Computed values

Nb3Co3Sb4 [I-43d] | r2SCAN+rVV10 | conventional cell volume (40 atoms): 686.0 Å³
Ti3C2F [P-4m2, No. 115] | PET-OMat-S (machine-learned potential) | volume of the unit cell (6 atoms): 69.54 Å³
HfTeF2 [P4/mmm, No. 123] | PET-MAD-S 1.6 (machine-learned potential) | cell volume: 95.87 Å³ | number of formula units Z: 1 | volume per atom: 23.97 Å³
Ca2Ni2Ge3 [Cmcm, No. 63] | DFT (r2SCAN) | unit cell volume: 500.6 Å³ | number of atoms in the cell: 28 | volume per atom: 17.88 Å³
Be3CdSe2Te2 [Fmm2] | MACE-MPA-0 (machine-learned potential) | cell volume: 735.4 Å³ | number of atoms in the cell: 32 | volume per atom: 22.98 Å³
Ti2Nb6C4AsP3 [Cm] | DFT (PBEsol) | volume of the unit cell: 422.9 Å³ | number of formula units Z: 2 | volume per atom: 13.22 Å³
Cs2Sr2BrCl5 [I4/mmm] | DFT (r2SCAN) | volume of the conventional unit cell (20 atoms): 748.0 Å³
RbTlAg2Te2 [P-3m1] | hybrid DFT (HSE06) | unit cell volume (6 atoms): 197.4 Å³